Calculated properties

We ran r2SCAN shifted to the HSE06 gap on Ba3Tm4O9 (R32) and found that its refractive index n (λ → ∞) is 1.93, its high-frequency relative permittivity is 3.74, its refractive index at 589 nm is 1.97, its long-wavelength birefringence is 0.033, its Δn at 589 nm is 0.038 and its Abbe value is 38. We ran r2SCAN+rVV10 shifted to the HSE06 gap on C14H8N2 (P2_1/c, #14) and found that its refractive index n (λ → ∞) is 2.09, its high-frequency relative permittivity is 4.38, its refractive index at 589 nm is 2.30, its long-wavelength birefringence is 0.806, its Δn at 589 nm is 1.090 and its Abbe value is 5.4. We ran r2SCAN shifted to the HSE06 gap on CePaAsN2 (I4mm, #107) and found that its refractive index n (λ → ∞) is 4.31, its high-frequency relative permittivity is 18.5, its refractive index at 589 nm is 3.45, its long-wavelength birefringence is 0.481, its Δn at 589 nm is 0.335 and its direct absorption edge (α = 1 μm⁻¹) is 0.83 eV. When C10H8O5 (P-1, #2) is calculated with r2SCAN+rVV10 shifted to the HSE06 gap, the refractive index n (λ → ∞) is 1.78, the high-frequency relative permittivity is 3.17, the refractive index at 589 nm is 1.84, the long-wavelength birefringence is 0.535, the Δn at 589 nm is 0.607 and the Abbe value is 17. We ran r2SCAN shifted to the HSE06 gap on NaBaPaO4 (Imma, #74) and found that its refractive index n (λ → ∞) is 1.83, its high-frequency relative permittivity is 3.33, its refractive index at 589 nm is 1.86, its long-wavelength birefringence is 0.134, its Δn at 589 nm is 0.142 and its Abbe value is 37. We ran r2SCAN shifted to the HSE06 gap + SOC on K3YBi2S6 (C2/m) and found that its refractive index n (λ → ∞) is 2.61, its high-frequency relative permittivity is 6.81, its refractive index at 589 nm is 2.97, its long-wavelength birefringence is 0.260, its Δn at 589 nm is 0.434 and its direct absorption edge (α = 1 μm⁻¹) is 2.48 eV. When Na3Rh2PuS6 (C2/m) is calculated with r2SCAN shifted to the HSE06 gap, the refractive index n (λ → ∞) is 2.87, the high-frequency relative permittivity is 8.23, the refractive index at 589 nm is 2.81, the long-wavelength birefringence is 0.568, the Δn at 589 nm is 0.367 and the direct absorption edge (α = 1 μm⁻¹) is 1.76 eV. When Ba4La2Cu2O9 (P-4n2, #118) is calculated with r2SCAN shifted to the HSE06 gap, the refractive index n (λ → ∞) is 2.06, the high-frequency relative permittivity is 4.23, the refractive index at 589 nm is 2.14, the long-wavelength birefringence is 0.236, the Δn at 589 nm is 0.353 and the Abbe value is 15. We ran r2SCAN shifted to the HSE06 gap on CsPm3F10 (Fm-3m, #225) (remark: 4f levels left out) and found that its refractive index n (λ → ∞) is 1.55, its high-frequency relative permittivity is 2.40, its refractive index at 589 nm is 1.56, its Abbe value is 94, its direct absorption edge (α = 1 μm⁻¹) is 9.26 eV and its calculated energy difference ΔE (absorption onset minus band gap) is 0.13 eV. When NiAl2O4 (Cm, #8) is calculated with r2SCAN+U shifted to the HSE06 gap, the refractive index n (λ → ∞) is 1.79, the high-frequency relative permittivity is 3.20, the refractive index at 589 nm is 1.81, the long-wavelength birefringence is 0.010, the Δn at 589 nm is 0.011 and the Abbe value is 54. In the lab, NiAl2O4 (Fd-3m) shows a refractive index of 1.875 (at 589 nm). We ran r2SCAN+rVV10 shifted to the HSE06 gap on RbCu2TaSe4 (Ama2) and found that its refractive index n (λ → ∞) is 2.45, its high-frequency relative permittivity is 6.02, its refractive index at 589 nm is 2.67, its long-wavelength birefringence is 0.088, its Δn at 589 nm is 0.108 and its direct absorption edge (α = 1 μm⁻¹) is 2.79 eV. We ran r2SCAN shifted to the HSE06 gap on NaAl(CO3)(OH)2 (Imma, #74) and found that its refractive index n (λ → ∞) is 1.53, its high-frequency relative permittivity is 2.35, its refractive index at 589 nm is 1.54, its long-wavelength birefringence is 0.113, its Δn at 589 nm is 0.120 and its Abbe value is 73. Measurements on it find a refractive index of 1.53 (dawsonite). When V3(PO4)4 (P2_1/c, #14) is calculated with r2SCAN+U shifted to the HSE06 gap, the refractive index n (λ → ∞) is 1.90, the high-frequency relative permittivity is 3.61, the refractive index at 589 nm is 1.99, the long-wavelength birefringence is 0.087, the Δn at 589 nm is 0.080 and the direct absorption edge (α = 1 μm⁻¹) is 2.69 eV. We ran r2SCAN+rVV10 shifted to the HSE06 gap on C15H18N2O2 (P1, #1) and found that its refractive index n (λ → ∞) is 1.77, its high-frequency relative permittivity is 3.14, its refractive index at 589 nm is 1.84, its long-wavelength birefringence is 0.396, its Δn at 589 nm is 0.505 and its Abbe value is 13. When LiBaAgSiS4 (I-4, #82) is calculated with r2SCAN shifted to the HSE06 gap, the refractive index n (λ → ∞) is 2.21, the high-frequency relative permittivity is 4.89, the refractive index at 589 nm is 2.30, the long-wavelength birefringence is 0.063, the Δn at 589 nm is 0.073 and the Abbe value is 20. When Ra2CdReO6 (Fm-3m, #225) is calculated with r2SCAN shifted to the HSE06 gap, the refractive index n (λ → ∞) is 2.91, the high-frequency relative permittivity is 8.45, the direct absorption edge (α = 1 μm⁻¹) is 1.37 eV, the calculated energy difference ΔE (absorption onset minus band gap) is 0.10 eV and the direct absorption edge (α = 10 μm⁻¹) is 1.37 eV.